DFT results

non-crystalline Zn$_{0.58}$Ga$_{0.32}$Si$_{0.1}$O$_{1.26}$ was studied in r2SCAN+rVV10 (remark: a learned potential made the glass), where its S$_{vib}$(300 K) equals 2.54 k_B per atom and its phonon zero-point energy equals 68.2 meV atom⁻¹. amorphous Si56Al30B14 oxide was studied in r2SCAN+rVV10 (remark: a learned potential made the glass), where its S$_{vib}$(300 K) equals 1.70 k_B per atom and its phonon zero-point energy equals 104 meV atom⁻¹. non-crystalline As$_{6}$Ge$_{45}$Se$_{49}$ was studied in r2SCAN+rVV10 (remark: a learned potential made the glass), where its S$_{vib}$(300 K) equals 4.74 k_B per atom and its phonon zero-point energy equals 27.3 meV atom⁻¹. Within r2SCAN+rVV10, non-crystalline Ga$_{20}$S$_{44}$Se$_{36}$ (remark: a learned potential made the glass) is found to have a S$_{vib}$(300 K) of 4.31 k_B per atom and a phonon zero-point energy of 34.9 meV atom⁻¹. Within r2SCAN+rVV10, non-crystalline Ti$_{0.68}$Bi$_{0.32}$O$_{1.84}$ (remark: a learned potential made the glass) is found to have a S$_{vib}$(300 K) of 2.50 k_B per atom and a phonon zero-point energy of 66.9 meV atom⁻¹. non-crystalline Ti$_{0.62}$Ge$_{0.27}$Zr$_{0.11}$O$_{2}$ was studied in r2SCAN+rVV10 (remark: a learned potential made the glass), where its S$_{vib}$(300 K) equals 2.08 k_B per atom and its phonon zero-point energy equals 75.8 meV atom⁻¹. Within r²SCAN, a-B$_{24}$Fe$_{56}$Ti$_{20}$ (remark: a learned potential made the glass) is found to have a S$_{vib}$(300 K) of 2.87 k_B per atom and a phonon zero-point energy of 51.9 meV atom⁻¹. Within r2SCAN+rVV10, non-crystalline SiCaO$_{x}$N$_{y}$ (Si:Ca = 81:19, O:N = 86:14) (remark: a learned potential made the glass) is found to have a S$_{vib}$(300 K) of 1.73 k_B per atom and a phonon zero-point energy of 98.9 meV atom⁻¹. non-crystalline Hf$_{0.58}$Sc$_{0.23}$Al$_{0.19}$O$_{1.79}$ was studied in r2SCAN+rVV10 (remark: a learned potential made the glass), where its S$_{vib}$(300 K) equals 2.24 k_B per atom and its phonon zero-point energy equals 71.9 meV atom⁻¹. non-crystalline Sb$_{41}$Se$_{59}$ was studied in r2SCAN+rVV10 (remark: a learned potential made the glass), where its S$_{vib}$(300 K) equals 5.45 k_B per atom and its phonon zero-point energy equals 21.5 meV atom⁻¹. non-crystalline Si$_{0.52}$B$_{0.28}$Ge$_{0.12}$Sr$_{0.08}$O$_{1.78}$ was studied in r2SCAN+rVV10 (remark: a learned potential made the glass), where its S$_{vib}$(300 K) equals 1.85 k_B per atom and its phonon zero-point energy equals 105 meV atom⁻¹. Within r2SCAN+rVV10, non-crystalline (SiO$_2$)$_{0.901}$(Al$_2$O$_3$)$_{0.055}$(P$_2$O$_5$)$_{0.044}$ (remark: a learned potential made the glass) is found to have a S$_{vib}$(300 K) of 1.68 k_B per atom and a phonon zero-point energy of 104 meV atom⁻¹. Within r2SCAN+rVV10, non-crystalline As$_{22}$Se$_{78}$ (remark: a learned potential made the glass) is found to have a S$_{vib}$(300 K) of 5.22 k_B per atom and a phonon zero-point energy of 25.2 meV atom⁻¹. Within r²SCAN, a-B$_{15}$Fe$_{65}$Nb$_{20}$ (remark: a learned potential made the glass) is found to have a S$_{vib}$(300 K) of 3.26 k_B per atom and a phonon zero-point energy of 44.0 meV atom⁻¹. Within r2SCAN+rVV10, non-crystalline Zn$_{0.74}$Mg$_{0.26}$O (remark: a learned potential made the glass) is found to have a S$_{vib}$(300 K) of 2.63 k_B per atom and a phonon zero-point energy of 61.1 meV atom⁻¹. non-crystalline Ti$_{0.71}$Al$_{0.2}$Nb$_{0.09}$O$_{1.945}$ was studied in r2SCAN+rVV10 (remark: a learned potential made the glass), where its S$_{vib}$(300 K) equals 1.95 k_B per atom and its phonon zero-point energy equals 77.6 meV atom⁻¹. Within r2SCAN+rVV10, non-crystalline Zr$_{0.81}$Sr$_{0.19}$O$_{1.81}$ (remark: a learned potential made the glass) is found to have a S$_{vib}$(300 K) of 2.44 k_B per atom and a phonon zero-point energy of 64.7 meV atom⁻¹. Within r2SCAN+rVV10, non-crystalline Pb$_{0.36}$Zr$_{0.34}$Al$_{0.3}$O$_{1.49}$ (remark: a learned potential made the glass) is found to have a S$_{vib}$(300 K) of 2.71 k_B per atom and a phonon zero-point energy of 65.5 meV atom⁻¹. Within r2SCAN+rVV10, non-crystalline Ge$_{14}$Sb$_{33}$Se$_{53}$ (remark: a learned potential made the glass) is found to have a S$_{vib}$(300 K) of 5.24 k_B per atom and a phonon zero-point energy of 23.4 meV atom⁻¹. Within r2SCAN+rVV10, non-crystalline Hf$_{0.5}$Zr$_{0.29}$Y$_{0.21}$O$_{1.895}$ (remark: a learned potential made the glass) is found to have a S$_{vib}$(300 K) of 2.43 k_B per atom and a phonon zero-point energy of 66.0 meV atom⁻¹. amorphous In41Si24Ga22Sn13 oxide was studied in r2SCAN+rVV10 (remark: a learned potential made the glass), where its S$_{vib}$(300 K) equals 2.33 k_B per atom and its phonon zero-point energy equals 75.3 meV atom⁻¹. non-crystalline As$_{29}$In$_{9}$Sb$_{10}$Se$_{52}$ was studied in r2SCAN+rVV10 (remark: a learned potential made the glass), where its S$_{vib}$(300 K) equals 5.10 k_B per atom and its phonon zero-point energy equals 24.6 meV atom⁻¹. non-crystalline Se$_{58}$Si$_{42}$ was studied in r2SCAN+rVV10 (remark: a learned potential made the glass), where its S$_{vib}$(300 K) equals 3.88 k_B per atom and its phonon zero-point energy equals 42.6 meV atom⁻¹. Within r2SCAN+rVV10, non-crystalline SiYO$_{x}$N$_{y}$ (Si:Y = 69:31, O:N = 80:20) (remark: a learned potential made the glass) is found to have a S$_{vib}$(300 K) of 1.84 k_B per atom and a phonon zero-point energy of 93.3 meV atom⁻¹.